DFT results

Within DFT (r2SCAN), LiMgH3 (R3c) is found to have a net magnetization of 0.0 μB per atom.

Within WC, Co2Fe3Ni (P-3m1, #164) is found to have a net magnetization of 2.1 μB per atom.